First-principles data

YFeCo (space group Imma) by r2SCAN meta-GGA => unit cell volume 193.0 Å³, number of atoms in the cell 12